## intermetallic Hf₂MnNi₃ (No. 166)
r²SCAN results
unit-cell volume (hexagonal axes): 252.6 Å³
number of formula units Z: 3
volume per atom: 14.03 Å³